First-principles data

La6RuRh (R-3, #148); r2SCAN meta-GGA; hyperbolic spectral bandwidth Δ(ħω) 0.00 eV; mean imaginary dielectric constant ε₂ due to interband transitions at wavelengths of 800 to 2500 nm 38
Mg2ZnIn8 (P4/mmm); r2SCAN meta-GGA; hyperbolic spectral bandwidth Δ(ħω) 0.00 eV; mean imaginary dielectric constant ε₂ due to interband transitions at wavelengths of 800 to 2500 nm 78